## Mn₂Se₃ (R3̄c)
DFT-r2SCAN results
highest magnetic moment on any atom: 3.98 μ_B
volume magnetization μ_0M: 0.88 T
magnitude of the spin polarisation P at the Fermi energy: 100 %
energy change from FM to the most stable non-FM ordering: 88 meV per magnetic atom

## ScGeTe (I4/mmm)
r2SCAN+rVV10 results
density: 6.19 g/cm^3
signed distance to the hull of all other phases (positive above): 142 meV atom⁻¹
atomisation energy per atom: 4.46 eV/atom
DOS(E_F): 0.43 per eV per atom

## ordered AlAs₀.₇₅Sb₀.₂₅ (R3m), under biaxial strain of +2% in the (0001) plane
PET-OMAD-S (machine-learned potential) results
E_strained − E_unstrained: 7.692 meV atom⁻¹
⟨σ_∥⟩ (tension positive): 2.443 GPa

## LuScSe₂ (P4/mmm)
DFT-r2SCAN results
atomic volume: 21.3 Å³/atom

## Th₃PaN (Pm3̄m)
DFT-r2SCAN results
incompressibility: 91 GPa

## Li₅Ga₂ (C2/m)
DFT-r2SCAN results
atomic volume: 15.8 Å³/atom

## potassium hexachloromolybdate(IV) (K₂MoCl₆) (Fm3̄m)
DFT-PBE results
density: 2.53 g/cm^3
signed distance to the hull of all other phases (positive above): -40 meV atom⁻¹
atomisation energy per atom: 3.29 eV/atom
DOS(E_F): 0.81 per eV per atom

## AcPaO₄ (Cmc2₁)
r2SCAN+rVV10 results
magnetic moment: 0.00 μB/atom